## Ag2Mg2Sc (Cmmm)
DFT (r2SCAN) results
ρ × λ (worst axis): 12.8 ×10⁻¹⁶ Ω m²

## Zn3Mn4Ti2C3 (C2/c)
DFT (r2SCAN) results
ρ × λ (worst axis): 94.4 ×10⁻¹⁶ Ω m²

## ZnAu6Pd5 (Cmmm)
DFT (r2SCAN) results
ρ × λ (worst axis): 15.2 ×10⁻¹⁶ Ω m²

## Ca2ZrNi9 (R-3m)
DFT (r2SCAN) results
ρ × λ (worst axis): 17.6 ×10⁻¹⁶ Ω m²
degree of transport spin polarisation: 16 %

## Mn8Ta3Ti (P3m1)
DFT (r2SCAN) results
ρ × λ (worst axis): 35.7 ×10⁻¹⁶ Ω m²

## ZnNi2Si (P4/mmm)
DFT (r2SCAN) results
ρ × λ (worst axis): 11.8 ×10⁻¹⁶ Ω m²

## Y4Rh2In5 (P2/m)
DFT (r2SCAN) results
ρ × λ (worst axis): 26.2 ×10⁻¹⁶ Ω m²

## Pd8Ge2As (Immm)
DFT (r2SCAN) results
ρ × λ (worst axis): 24.5 ×10⁻¹⁶ Ω m²

## AlZn2CuLa (Imm2)
DFT (r2SCAN) results
ρ × λ (worst axis): 17.7 ×10⁻¹⁶ Ω m²

## Ba2Mg16Zn (R3m)
DFT (r2SCAN) results
ρ × λ (worst axis): 26.3 ×10⁻¹⁶ Ω m²

## BiIn2Pt8 (P4/mmm)
DFT (r2SCAN) results
ρ × λ (worst axis): 25.3 ×10⁻¹⁶ Ω m²

## Zn2SrGe2 (P4/nmm)
DFT (r2SCAN) results
ρ × λ (worst axis): 119 ×10⁻¹⁶ Ω m²

## AuNi2La6 (Immm)
DFT (r2SCAN) results
ρ × λ (worst axis): 41.1 ×10⁻¹⁶ Ω m²

## Yb2Na4SiP4 (Cc)
DFT (r2SCAN) results
ρ × λ (worst axis): 405 ×10⁻¹⁶ Ω m²

## Pd2RuLa8C (P2/m)
DFT (r2SCAN) results
ρ × λ (worst axis): 49.9 ×10⁻¹⁶ Ω m²

## Y3Fe2Ge3 (Cmcm)
DFT (r2SCAN) results
ρ × λ (worst axis): 142 ×10⁻¹⁶ Ω m²

## GdAuZn2 (Cmcm)
DFT (r2SCAN) results
ρ × λ (worst axis): 14.8 ×10⁻¹⁶ Ω m²
degree of transport spin polarisation: -3 %

## LaHf2Co9 (R-3m)
DFT (r2SCAN) results
ρ × λ (worst axis): 17.6 ×10⁻¹⁶ Ω m²
degree of transport spin polarisation: 48 %

## Mg2Au4ZnGe (R-3m)
DFT (r2SCAN) results
ρ × λ (worst axis): 14.3 ×10⁻¹⁶ Ω m²

## Pd8CrMg2 (C2/m)
DFT (r2SCAN) results
ρ × λ (worst axis): 22.5 ×10⁻¹⁶ Ω m²

## RuSc6Ge2 (P-62m)
DFT (r2SCAN) results
ρ × λ (worst axis): 54.2 ×10⁻¹⁶ Ω m²
degree of transport spin polarisation: 4 %

## Au4Mg2LaCa (R-3m)
DFT (r2SCAN) results
ρ × λ (worst axis): 22.8 ×10⁻¹⁶ Ω m²

## CrNiCuO4 (Imma)
r²SCAN+U results
ρ × λ (worst axis): 107 ×10⁻¹⁶ Ω m²
degree of transport spin polarisation: 100 %

## FeVAs2 (Pmn21)
DFT (r2SCAN) results
ρ × λ (worst axis): 76.5 ×10⁻¹⁶ Ω m²
degree of transport spin polarisation: -20 %

## RhLuGe (Pnma)
DFT (r2SCAN) results
ρ × λ (worst axis): 32.2 ×10⁻¹⁶ Ω m²

## CuPaPO (P4/nmm)
DFT (r2SCAN) results
ρ × λ (worst axis): 40.4 ×10⁻¹⁶ Ω m²
degree of transport spin polarisation: 18 %

## GaPu (Immm)
DFT (r2SCAN) results
ρ × λ (worst axis): 32.5 ×10⁻¹⁶ Ω m²
degree of transport spin polarisation: -60 %

## V2CSb (R-3m)
DFT (r2SCAN) results
ρ × λ (worst axis): 81.5 ×10⁻¹⁶ Ω m²

## AgRh2Mg3 (Cmmm)
DFT (r2SCAN) results
ρ × λ (worst axis): 24.1 ×10⁻¹⁶ Ω m²

## YLa4S5 (I4/m)
DFT (r2SCAN) results
ρ × λ (worst axis): 14.0 ×10⁻¹⁶ Ω m²

## Pt4LaP6 (C2/c)
DFT (r2SCAN) results
ρ × λ (worst axis): 47.1 ×10⁻¹⁶ Ω m²

## MgZrAgIn (Pmmm)
DFT (r2SCAN) results
ρ × λ (worst axis): 20.7 ×10⁻¹⁶ Ω m²